CrNaLi₂F₆ in Fm-3m by DFT-LDA (remark: another spin order may be lower) → net moment m per formula unit 3.0 μ_B
Ir₃ScNp₂ in P6₃/mmc by r²SCAN → net magnetisation 0.00 μB per formula unit